DFT results

W0.641Sn0.359S2 (No. 160), random substitutional alloy
functional: r2SCAN+rVV10
remark: The semilocal gap was 0.05 eV narrower at other k-points than at the end members' valleys, so the gap is too wide by about that
⟨dNN(W–S)⟩: 2.43 Å
⟨dNN(Sn–S)⟩: 2.60 Å